Simulation summary

We ran DFT-PBE on ScTaO4 (P21) and found that its conventional cell volume (Z = 2) is 132.3 Å³ and its volume per atom is 11.02 Å³.
When Sc3SeBr7 (P3m1, no. 156) is calculated with r2SCAN+rVV10, the conventional cell volume is 315.4 Å³, the number of formula units Z is 1 and the volume per atom is 28.67 Å³.
When GaGe2Sb (R3m, no. 160) is calculated with DFT (r2SCAN), the conventional cell volume (hexagonal axes, 12 atoms) is 310.8 Å³.
When GaAl3S4Te2 (Cm, no. 8) is calculated with DFT (LDA), the conventional cell volume is 482.9 Å³ and the number of formula units Z is 2.